a learned potential, harmonic, on a structure that the potential relaxed and DFT didn't run on NaBa6In2O6 (I4/mmm) finished: lowest optical phonon at Γ (negative if imaginary) by a learned potential = 29 cm⁻¹, highest phonon at Γ without the LO shift by a learned potential = 394 cm⁻¹, lowest phonon among the waves that double the cell (negative if imaginary) by a learned potential = -11 cm⁻¹, most imaginary phonon (negative, or 0 if there is none) by a learned potential = -11 cm⁻¹, top of the phonon spectrum by a learned potential = 398 cm⁻¹
a learned potential, harmonic, on a structure that the potential relaxed and DFT didn't run on SrZrGeO5 (C2/c) finished: lowest optical phonon at Γ (negative if imaginary) by a learned potential = 51 cm⁻¹, highest phonon at Γ without the LO shift by a learned potential = 878 cm⁻¹, lowest phonon among the waves that double the cell (negative if imaginary) by a learned potential = 35 cm⁻¹, most imaginary phonon (negative, or 0 if there is none) by a learned potential = 0 cm⁻¹, top of the phonon spectrum by a learned potential = 886 cm⁻¹, mean phonon frequency by a learned potential = 364 cm⁻¹